1. Mo1 Si2 V2 (P4/mbm): BEEF-vdW unit cell volume 135.9 Å³, number of formula units Z 2
2. LaAgPb (F-43m): DFT-r2SCAN unit cell volume 350.4 Å³, number of formula units Z 4
3. CrNpMoO6 (P-31c): r²SCAN+U unit cell volume (18 atoms) 212.9 Å³
4. Cd1 Cl8 Hg1 K2 Pd1 (Cm): DFT-r2SCAN unit cell volume (26 atoms) 679.6 Å³, volume per atom 26.14 Å³
5. Ni4 Sn6 Y1 (I-42m): r²SCAN+rVV10 unit cell volume 420.6 Å³, number of formula units Z 2
6. Mn1 Pt2 Ta1 (Fmmm): HSEsol unit cell volume (Z = 4) 241.2 Å³
7. Ag1 Cu2 Se4 V1 (P-42m): PET-MAD-S 1.6 (machine-learned potential) unit cell volume (8 atoms) 194.4 Å³, volume per atom 24.31 Å³
8. Au4 Ba1 Pt2 (I4/mmm): DFT-PBEsol unit cell volume (Z = 2) 268.6 Å³, volume per atom 19.19 Å³